Simulation summary

TaWNb2Si4P4 in I4mm by PBEsol+DMFT → electronic heat capacity coefficient γ 6.41 mJ/(mol K²)
orthorhombic Hf3Ru6InGa2 in Immm by PBEsol+DMFT → electronic heat capacity coefficient γ 31.21 mJ/(mol K²)
rhombohedral Ti3Nb3Ir2 in R32 by PBEsol+DMFT → electronic heat capacity coefficient γ 13.216 mJ/(mol K²)
orthorhombic NbW in Cmmm by PBEsol+DMFT → electronic heat capacity coefficient γ 2.864 mJ/(mol K²)
A15 Ti3Au by PBEsol+DMFT → electronic heat capacity coefficient γ 10.668 mJ/(mol K²)
tetragonal Zr2CoZn in P4/mmm by PBEsol+DMFT (remark: not the ground state; doubtful: differences from other cells or methods may come from unequal k-meshes, smearings or other settings) → electronic heat capacity coefficient γ 9.400 mJ/(mol K²)
trigonal Co5Pd in P-3m1 by PBEsol+DMFT → electronic heat capacity coefficient γ 111.06 mJ/(mol K²)
TiIr in P4/mmm by PBEsol+DMFT → electronic heat capacity coefficient γ 5.760 mJ/(mol K²)
orthorhombic NiAgIn2 in Imm2, (010) surface plane, d_slab = 4.3 Å by PBEsol+DMFT (remark: doubtful: the cells may differ in a second way, such as a distortion that only some of them made, so their differences needn't come from the stated change) → electronic heat capacity coefficient γ 9.476 mJ/(mol K²)
NiAu4Ag in P4/mmm by PBEsol+DMFT → electronic heat capacity coefficient γ 9.270 mJ/(mol K²)
monoclinic CuAgSe3 in C2 by PBEsol+DMFT → electronic heat capacity coefficient γ 5.845 mJ/(mol K²)
YCr2Si2 in I4/mmm, +2% biaxial strain in the (001) plane by PBEsol+DMFT → electronic heat capacity coefficient γ 72.60 mJ/(mol K²)
tetragonal Ta3V3In2 in I4mm by PBEsol+DMFT → electronic heat capacity coefficient γ 15.496 mJ/(mol K²)
TiSe in P63/mmc, -1% uniaxial strain along [0001] by PBEsol+DMFT → electronic heat capacity coefficient γ 4.282 mJ/(mol K²)
tetragonal Sr2HfNiO6 in P4/mmm, -2.25% biaxial strain parallel to (110), zero out-of-plane strain by PBEsol+DMFT → electronic heat capacity coefficient γ 3.77 mJ/(mol K²)
RhPtAgAl in F-43m, at 15 GPa by PBEsol+DMFT → electronic heat capacity coefficient γ 4.904 mJ/(mol K²)